Calculated properties

HfS (space group No. 225) / r2SCAN / magnetic moment per formula unit: 0.00 μB
NpAs2 (space group No. 64) / LDA (remark: another spin order may be lower) / magnetic moment per formula unit: 3.55 μB